PBEsol gives orthorhombic Cd$_{3}$Hg$_{3}$SeTe$_{5}$ (Pmm2, no. 25) a unit cell volume of 399.9 Å³ and a number of atoms in the cell of 12.
r2SCANh predicts that monoclinic Li$_{2}$CdTiO$_{4}$ (P2/c, no. 13) has a unit cell volume of 159.2 Å³, a number of atoms in the cell of 16 and a volume per atom of 9.950 Å³.
r²SCAN gives monoclinic CaNb$_{2}$O$_{3}$(PO$_{4}$)$_{2}$ (C2/c, no. 15) a unit cell volume (64 atoms) of 843.5 Å³.
HSE06 predicts that rhombohedral Ba$_{2}$LuBiO$_{6}$ (R$\bar{3}$, no. 148) has a cell volume V (hexagonal axes, 30 atoms) of 462.3 Å³.
PBEsol predicts that monoclinic NiAg$_{2}$Sn$_{4}$ (C2/m, no. 12) has a unit-cell volume of 291.3 Å³, a number of formula units Z of 2 and a volume per atom of 20.81 Å³.
r2SCAN+rVV10 predicts that trigonal Ga$_{6}$W$_{11}$Te$_{5}$Se$_{6}$S$_{17}$ (P3, no. 143) has a volume of the unit cell (45 atoms) of 967.0 Å³.
MS-PBEl predicts that B2 VRu (Pm-3m) has a unit cell volume of 26.76 Å³, a number of atoms in the cell of 2 and a volume per atom of 13.38 Å³.
r²SCAN gives monoclinic TlSbS$_{2}$ (P2$_{1}$, no. 4) a unit cell volume of 239.0 Å³ and a number of formula units Z of 2.
r²SCAN gives CaBi2Nb2O9 (Cmc21) a unit cell volume of 752.1 Å³ and a number of formula units Z of 4.
r²SCAN gives tetragonal Pa$_{2}$O$_{3}$N (P$\bar{4}$m2, no. 115) a unit cell volume (6 atoms) of 79.92 Å³.
rVV10 predicts that Au2Al2Se3S (Pm) has a volume of the conventional unit cell of 202.9 Å³ and a number of formula units Z of 1.
r²SCAN predicts that tetragonal SrAu$_{3}$Ge (P4/nmm, no. 129) has a volume of the conventional unit cell of 221.4 Å³ and a number of formula units Z of 2.